Simulation summary

rutile NbO2 [P42/mnm], on the lattice of MoO2; PBEsol+DMFT; electronic specific-heat coefficient γ: 10.731 mJ/(mol K²)
Ga9Co4Zr11 [Cmmm]; r2SCAN; ΔE_hull: 71 meV/atom; cohesive energy: 5.00 eV per atom; density of states at the Fermi level: 0.42 per eV per atom; unenhanced Sommerfeld coefficient γ: 24.0 mJ/(mol K²); theoretical density: 7.37 g/cm³
TiAlNS2 [P-3m1]; PET-MAD, harmonic, on a structure that the potential relaxed and DFT didn't; first phononic band gap edge ratio from a machine-learned interatomic potential (upper/lower, 1 when there is no gap): 1; zero-point energy from a machine-learned potential: 62.6 meV/atom; vibrational entropy at 298 K by a learned potential: 97.5 J/(mol K)
Au4Mg2Y3 [Amm2]; r2SCAN; ΔE_hull: 6 meV/atom; cohesive energy: 4.09 eV per atom; density of states at the Fermi level: 0.65 per eV per atom; unenhanced Sommerfeld coefficient γ: 13.77 mJ/(mol K²); theoretical density: 9.22 g/cm³; formation energy E_f calculated with spin–orbit coupling (SOC): -0.848 eV per atom
Hf4SrTe8 [C2/m]; r²SCAN+rVV10; ΔE_hull: 42 meV/atom; cohesive energy: 4.83 eV per atom; density of states at the Fermi level: 0.37 per eV per atom; unenhanced Sommerfeld coefficient γ: 11.3 mJ/(mol K²); theoretical density: 6.92 g/cm³; formation energy E_f calculated with spin–orbit coupling (SOC): -1.070 eV per atom
NiV3N [Pm-3m], on the lattice of V3PtN; PBEsol+DMFT; electronic specific-heat coefficient γ: 18.875 mJ/(mol K²)
Cr4In2Cu3Se12 [C2/m]; r2SCAN; ΔE_hull: 50 meV/atom; cohesive energy: 3.51 eV per atom; density of states at the Fermi level: 0.52 per eV per atom; unenhanced Sommerfeld coefficient γ: 25.8 mJ/(mol K²); theoretical density: 5.83 g/cm³
ZnRuNiSc [Pmmm]; r2SCAN; ΔE_hull: 36 meV/atom; cohesive energy: 4.50 eV per atom; density of states at the Fermi level: 0.44 per eV per atom; unenhanced Sommerfeld coefficient γ: 4.12 mJ/(mol K²); theoretical density: 8.01 g/cm³
CrPS4 [P-1]; r²SCAN+rVV10; S_vib(50 K): 13.8 J/(mol K); S_vib(100 K): 42.6 J/(mol K); S_vib(200 K): 102.0 J/(mol K); S_vib(298 K): 148.8 J/(mol K); S_vib(600 K): 243.6 J/(mol K); S_vib(1000 K): 317.4 J/(mol K)
NiBaF5 [P212121]; r²SCAN+U; heat capacity at constant volume (50 K): 32.9 J/(mol K); heat capacity at constant volume (100 K): 75.6 J/(mol K); heat capacity at constant volume (200 K): 126.0 J/(mol K); heat capacity at constant volume (298 K): 147.7 J/(mol K); heat capacity at constant volume (600 K): 166.6 J/(mol K); heat capacity at constant volume (1000 K): 171.5 J/(mol K)
Ga3Pd2Sr3 [Cmcm]; r2SCAN; ΔE_hull: 40 meV/atom; cohesive energy: 3.39 eV per atom; density of states at the Fermi level: 0.47 per eV per atom; unenhanced Sommerfeld coefficient γ: 8.80 mJ/(mol K²); theoretical density: 5.67 g/cm³
ZrBa6O8 [Fm-3m]; harmonic phonons in HSE06 (as a correction to r²SCAN's); vibrational contribution to the entropy at T = 298 K at the HSE06 level: 470 J/(mol K); harmonic vibrational specific heat Cv at T = 298 K calculated with HSE06: 336 J/(mol K); HSE06 ratio of the top to the bottom of the first phonon gap (1 if gapless): 1.16; maximum HSE06 phonon frequency at Γ (no NAC): 554 cm⁻¹; minimum phonon frequency ω_min from the HSE06 hybrid functional (negative if imaginary, otherwise 0): 0 cm⁻¹; lowest ω_opt(Γ) from HSE06 (< 0 if imaginary): 25 cm⁻¹
Co9S8 [Fm-3m]; r2SCAN; ΔE_hull: 50 meV/atom; cohesive energy: 4.32 eV per atom; density of states at the Fermi level: 0.30 per eV per atom; unenhanced Sommerfeld coefficient γ: 11.9 mJ/(mol K²); theoretical density: 5.68 g/cm³; vs lab value: cohesive energy 4.23 eV per atom, density 5.321 g/cm³ (pycnometry)
CuPt6Mn [Fm-3m]; r2SCAN; ΔE_hull: 15 meV/atom; cohesive energy: 5.46 eV per atom; density of states at the Fermi level: 0.83 per eV per atom; unenhanced Sommerfeld coefficient γ: 15.68 mJ/(mol K²); theoretical density: 18.2 g/cm³; formation energy E_f calculated with spin–orbit coupling (SOC): -0.291 eV per atom
Co7Fe [Fm-3m]; r²SCAN+DMFT at 600 K with a fixed double counting; spectral weight on magnetic ions normalised to the total at the poorer edge of the DMFT energy gap, assigned 0 if there is no gap or a broad band sets it: 0.00 %; electronic heat capacity coefficient by DMFT: 84.8 mJ/(mol K²)
LuPdGa2 [Cmcm]; r2SCAN; ΔE_hull: 0.0 meV/atom; cohesive energy: 4.34 eV per atom; density of states at the Fermi level: 0.34 per eV per atom; unenhanced Sommerfeld coefficient γ: 3.20 mJ/(mol K²); theoretical density: 9.91 g/cm³
amorphous Se0.49Ge0.4Ga0.11; r²SCAN+rVV10 (remark: a learned potential made the glass); vibrational entropy S_vib at 300 K: 4.71 k_B per atom; zero-point energy: 27.0 meV/atom
Ni4U3P4 [Immm]; r2SCAN; ΔE_hull: 22 meV/atom; cohesive energy: 5.37 eV per atom; density of states at the Fermi level: 0.90 per eV per atom; unenhanced Sommerfeld coefficient γ: 23.3 mJ/(mol K²); theoretical density: 10.22 g/cm³; formation energy E_f calculated with spin–orbit coupling (SOC): -0.959 eV per atom
Ni2MnTa [P4/mmm]; PBEsol+DMFT; electronic specific-heat coefficient γ: 43.72 mJ/(mol K²)
Mg3Au2Zn [Cmmm]; r2SCAN; ΔE_hull: 28 meV/atom; cohesive energy: 2.69 eV per atom; density of states at the Fermi level: 0.27 per eV per atom; unenhanced Sommerfeld coefficient γ: 3.84 mJ/(mol K²); theoretical density: 8.45 g/cm³; formation energy E_f calculated with spin–orbit coupling (SOC): -0.457 eV per atom
Tc6Ac4O19 [I23]; r2SCAN; ΔE_hull: 0.0 meV/atom; cohesive energy: 6.13 eV per atom; density of states at the Fermi level: 0.17 per eV per atom; unenhanced Sommerfeld coefficient γ: 11.3 mJ/(mol K²); theoretical density: 7.74 g/cm³; formation energy E_f calculated with spin–orbit coupling (SOC): -2.484 eV per atom
Bi4Ir [R-3m]; r²SCAN+rVV10; ΔE_hull: 66 meV/atom; cohesive energy: 3.53 eV per atom; density of states at the Fermi level: 0.23 per eV per atom; unenhanced Sommerfeld coefficient γ: 2.75 mJ/(mol K²); theoretical density: 10.74 g/cm³; formation energy E_f calculated with spin–orbit coupling (SOC): 0.084 eV per atom
amorphous silicon aluminum oxynitride (Al/(Si+Al) = 0.48, N/(N+O) = 0.16); r²SCAN+rVV10 (remark: a learned potential made the glass); vibrational entropy S_vib at 300 K: 1.56 k_B per atom; zero-point energy: 99.6 meV/atom
TaMoSi [P-62m]; r2SCAN; ΔE_hull: 0.0 meV/atom; cohesive energy: 6.65 eV per atom; density of states at the Fermi level: 0.31 per eV per atom; unenhanced Sommerfeld coefficient γ: 2.19 mJ/(mol K²); theoretical density: 11.08 g/cm³; formation energy E_f calculated with spin–orbit coupling (SOC): -0.570 eV per atom